Simulation summary

Crystal & Space group & Theory & Remark & Result & measured \\
\hline
K$_2$CuNbSe$_4$ & Fddd, No. 70 & HSE & - & electronic permittivity 4.83; refractive index 2.20; birefringence 0.350; reflectance below the gap 0.140; electronic polarisability 30.4 Å³ per formula unit & - \\
CaRhF$_5$ & C2/c, No. 15 & HSE & - & electronic permittivity 2.41; refractive index 1.55; birefringence 0.041; reflectance below the gap 0.047; electronic polarisability 7.91 Å³ per formula unit & - \\
Ba$_2$Mg$_2$CuP$_3$ & P6$_3$/mmc, No. 194 & r²SCAN & - & electronic permittivity 8.69; ionic permittivity 7.85; refractive index 2.95; birefringence 0.218; reflectance below the gap 0.244; electronic polarisability 33.6 Å³ per formula unit & - \\
Ba$_5$Au$_2$O$_8$ & I4/mmm, No. 139 & r²SCAN & - & electronic permittivity 4.53; ionic permittivity 12.8; refractive index 2.13; birefringence 0.173; reflectance below the gap 0.130; electronic polarisability 33.9 Å³ per formula unit & - \\
La$_2$Ag$_2$Ti$_3$O$_{10}$ & I4/mmm, No. 139 & HSE & - & electronic permittivity 5.00; refractive index 2.24; birefringence 0.017; reflectance below the gap 0.146; electronic polarisability 28.9 Å³ per formula unit & - \\
Sc$_2$Sn$_3$O$_9$ & P6$_3$/mcm, No. 193 & r²SCAN & - & electronic permittivity 4.18; lowest optical vibration at Γ 68 cm⁻¹; highest vibration at Γ, with the longitudinal shift 762 cm⁻¹ & - \\
SrNb$_2$V$_2$O$_{11}$ & R$\bar{3}$m, No. 166 & HSE & - & electronic permittivity 4.18; refractive index 2.04; birefringence 0.126; reflectance below the gap 0.118; electronic polarisability 29.5 Å³ per formula unit & - \\
tetragonal SrTiO3 & I4/mcm & r²SCAN & has imaginary modes & electronic permittivity 5.65; refractive index 2.38; birefringence 0.002; reflectance below the gap 0.166; electronic polarisability 8.64 Å³ per formula unit; highest polar longitudinal frequency 767 cm-1 & SrTiO3 (Pm-3m): refractive index = 2.4028 (at 600 nm); SrTiO3 (perovskite, Pm-3m): electronic permittivity = 5.2; SrTiO3 (phase not stated): size of the birefringence = 0.0024 (single crystal, fully 18O-substituted, approximate low-temperature maximum, under 1.40 kV/cm along [110], rotating analyzer) \\
Pb2Se5 & P1 & r2SCAN and r2SCAN+rVV10 & - & electronic permittivity 14.3; ionic permittivity 38.1; refractive index 3.78; birefringence 0.833; reflectance below the gap 0.339; electronic polarisability 37.7 Å³ per formula unit & - \\
indium oxide chloride (InOCl) & Pmmn, No. 59 & r2SCAN and r2SCAN+rVV10 & - & electronic permittivity 3.45; ionic permittivity 3.72; refractive index 1.86; birefringence 0.130; reflectance below the gap 0.090; electronic polarisability 6.23 Å³ per formula unit & - \\
Sr$_3$SbAs & P2$_1$/c, No. 14 & HSE & - & electronic permittivity 7.89; refractive index 2.81; birefringence 0.028; reflectance below the gap 0.226; electronic polarisability 29.2 Å³ per formula unit & - \\
La$_3$NiAlS$_7$ & P6$_3$, No. 173 & r2SCAN and HSE06 & - & electronic permittivity 6.13; ionic permittivity 9.99; refractive index 2.48; birefringence 0.018; reflectance below the gap 0.180; electronic polarisability 41.1 Å³ per formula unit & - \\